First-principles data

At the r2SCAN level, LaAg4Zn8 (space group I4/mmm) shows a convex hull distance ΔE_hull of 98 meV per atom, a cohesion energy of 2.20 eV atom⁻¹, a total DOS at the Fermi energy of 0.49 per eV per atom, an unenhanced Sommerfeld coefficient γ of 15.1 mJ/(mol K²) and a mass density of 8.09 g cm⁻³.